DFT results

According to r²SCAN, Mn2Co4Zn3 in P-3m1 has a principal EFG component Vzz at the Mn site of 1.59 ×10²¹ V/m², an EFG asymmetry (Mn) of 0.00, a Mn NQCC (absolute value) of 12.7 MHz and a position of the highest-frequency peak in the manganese NQR spectrum of 3.80 MHz.